r²SCAN run on Hg₂Zn₃S₄Se in I4̄m2, #119 finished: unit cell volume = 452.7 Å³, number of formula units Z = 2
r²SCAN+rVV10 run on Sc₂AsSe in P6₃/mmc, #194 finished: unit cell volume (8 atoms) = 163.3 Å³, volume per atom = 20.41 Å³